Simulation summary

rhombohedral PtY8Se4S3 (space group R-3m)
functional: r2SCAN meta-GGA
Bader partial charge averaged over Y sites: 1.75 e
Bader partial charge averaged over Pt sites: -2.65 e
Bader partial charge averaged over Se sites: -1.55 e
Bader partial charge averaged over S sites: -1.71 e

orthorhombic Pt-Ag compound Pt7Ag5 (space group Pmm2)
functional: r2SCAN meta-GGA
Bader partial charge averaged over Pt sites: -0.15 e
Bader partial charge averaged over Ag sites: 0.21 e

MnScAlS4 (space group Imma)
functional: r2SCAN meta-GGA
Bader partial charge averaged over Mn sites: 1.30 e
Bader partial charge averaged over Sc sites: 1.89 e
Bader partial charge averaged over Al sites: 2.34 e
Bader partial charge averaged over S sites: -1.38 e

tetragonal Mg-Ir-Ag compound Mg2IrAg2 (space group I4/mmm)
functional: r2SCAN meta-GGA
Bader partial charge averaged over Mg sites: 1.60 e
Bader partial charge averaged over Ir sites: -2.14 e
Bader partial charge averaged over Ag sites: -0.53 e

tetragonal Mn-Pt-Zn compound Mn4Pt15Zn (space group P4/mmm)
functional: r2SCAN meta-GGA
Bader partial charge averaged over Mn sites: 1.13 e
Bader partial charge averaged over Pt sites: -0.35 e
Bader partial charge averaged over Zn sites: 0.80 e

PdPtGa4 (space group P4/mmm)
functional: r2SCAN meta-GGA
Bader partial charge averaged over Pd sites: -0.99 e
Bader partial charge averaged over Pt sites: -1.37 e
Bader partial charge averaged over Ga sites: 0.59 e

monoclinic HfTi2Co4As4 (hafnium titanium cobalt arsenide) (space group Pm)
functional: r2SCAN meta-GGA
Bader partial charge averaged over Hf sites: 1.69 e
Bader partial charge averaged over Ti sites: 1.41 e
Bader partial charge averaged over Co sites: -0.20 e
Bader partial charge averaged over As sites: -0.93 e

monoclinic NaSr2CrF8 (sodium strontium chromium fluoride) (space group P21/c)
functional: r2SCAN+U
Bader partial charge averaged over Na sites: 0.91 e
Bader partial charge averaged over Sr sites: 1.73 e
Bader partial charge averaged over Cr sites: 2.05 e
Bader partial charge averaged over F sites: -0.80 e